{"compound": "ErRu2Ge2", "space_group": "I4/mmm", "method": "r²SCAN", "colour CIELAB (L*)": 72, "colour CIELAB (a*)": 1, "colour CIELAB (b*)": 3, "colour CIELAB (C*)": 4}
{"compound": "SbNS", "space_group": "P2_1/c", "method": "r²SCAN+rVV10", "calculated band gap [eV]": 1.5}